First-principles data

Q: What does r2SCAN meta-GGA give for Cu3ScO3 (P2)?
A: The volume of the unit cell (56 atoms) is 690.5 Å³.

Task: estimate the r2SCAN meta-GGA result for PbLi2SiSeS3 (Cm, No. 8).
Answer: volume of the conventional unit cell (Z = 2) 339.0 Å³

Q: What does r²SCAN+rVV10 give for AuIrV6 (Pm-3, No. 200)?
A: The cell volume is 109.3 Å³ and the number of atoms in the cell is 8.

Q: What does HSE06 hybrid DFT give for Ag4Nb (I4/m, No. 87)?
A: The unit cell volume (10 atoms) is 174.1 Å³.

Task: estimate the r2SCAN meta-GGA result for Al3Rh2Mn (P4/mmm, No. 123).
Answer: volume of the conventional unit cell (6 atoms) 80.16 Å³

Q: What does DFT (PBE) give for NiYSi (Pnma, No. 62)?
A: The unit cell volume is 204.6 Å³ and the number of atoms in the cell is 12.

Q: What does DFT (PBEsol) give for RuKO3 (Pm-3m, No. 221)?
A: The cell volume is 57.41 Å³ and the number of atoms in the cell is 5.

Q: What does r²SCAN+rVV10 give for cristobalite-type boron arsenate?
A: The unit cell volume (Z = 2) is 134.0 Å³.

Q: What does r2SCAN meta-GGA give for NiGeSe (P2_1/c, No. 14)?
A: The cell volume V is 200.3 Å³ and the number of atoms in the cell is 12.

Q: What does DFT-LDA give for rock-salt InAs (Fm-3m)?
A: The volume of the unit cell is 177.2 Å³ and the number of atoms in the cell is 8.

Task: estimate the DFT (PBE) result for MnCdTe2 (I-42d, No. 122) (remark: not the ground state).
Answer: unit cell volume (16 atoms) 543.0 Å³

Q: What does r2SCAN meta-GGA give for ReO3-type calcium zirconium hexafluoride?
A: The volume of the unit cell is 621.1 Å³ and the number of formula units Z is 4.

Task: estimate the LAK result for bcc vanadium metal.
Answer: volume of the conventional unit cell 28.05 Å³ and number of atoms in the cell 2

Q: What does r2SCAN meta-GGA give for rock-salt rubidium chloride?
A: The cell volume (8 atoms) is 289.0 Å³ and the volume per atom is 36.12 Å³.

Q: What does PET-MAD-S 1.6 (machine-learned potential) give for Al3Pd4Ge (R3, No. 146)?
A: The conventional cell volume (hexagonal axes) is 350.1 Å³, the number of atoms in the cell is 24 and the volume per atom is 14.59 Å³.

Task: estimate the PBEsol+D3 result for CdAl2Se4 (C2).
Answer: unit cell volume 341.7 Å³ and number of atoms in the cell 14

Task: estimate the r2SCAN meta-GGA result for Ni2CoSi (P4/mmm).
Answer: cell volume V 41.76 Å³ and number of atoms in the cell 4

Task: estimate the MACE-MPA-0 (machine-learned potential) result for yttrium orthoniobate (YNbO4) (I-4m2, No. 119).
Answer: cell volume (12 atoms) 184.2 Å³

Q: What does r²SCAN+D3(BJ) give for SnSiC (Imm2, No. 44)?
A: The unit cell volume is 203.9 Å³ and the number of formula units Z is 4.

Task: estimate the DFT (PBE) result for CdIBr (P3m1, No. 156).
Answer: unit cell volume (Z = 1) 114.6 Å³ and volume per atom 38.21 Å³

Q: What does DFT (PBEsol) give for Sn8AgPd (C222, No. 21)?
A: The unit cell volume is 484.4 Å³ and the number of formula units Z is 2.

Task: estimate the vdW-DF3-opt1 result for Bi4PbCd3Cu4 (P-43m, No. 215).
Answer: unit cell volume (12 atoms) 275.3 Å³ and volume per atom 22.94 Å³

Q: What does r2SCAN meta-GGA give for Pt3Fe5 (Cmmm, No. 65)?
A: The cell volume (Z = 2) is 217.1 Å³.

Task: estimate the HSE06+D3(BJ) result for Nb10Se3O (Amm2, No. 38).
Answer: unit cell volume (Z = 2) 456.6 Å³ and volume per atom 16.31 Å³